Simulation summary

| Crystal | Space group | Theory | Result |
|---|---|---|---|
| SrNb3O8 | Amm2, #38 | r2SCAN | conventional cell volume (24 atoms) 325.4 Å³ |
| LaFe2Ga2 | I4/mmm, #139 | PBEsol | conventional cell volume (10 atoms) 172.8 Å³; volume per atom 17.28 Å³ |